Formula & Symmetry & System & Theory & Result \\
\hline
delafossite CuAlO2 & R-3m & temperature: 300 & Boltzmann equation in r²SCAN & mean width of the phonons, as a share of their frequency, at 300 K by the Boltzmann equation in r2SCAN 1.82 %; share of the lattice thermal conductivity that is tunnelling between modes at 300 K by the Boltzmann equation in r2SCAN 0.24 % \\
BaPd2Se4 & P21/m & (001) face, BaSe-terminated, with Se beneath, from the bulk band edges & r²SCAN+rVV10 & surface ionization energy 3.60 eV \\
C19Ti12W16 & R3m & - & r2SCAN meta-GGA & shear modulus 133.9 GPa; Young's modulus 350 GPa \\
AsCTiV & P63mc & - & r2SCAN meta-GGA & formation energy -0.84 eV per atom \\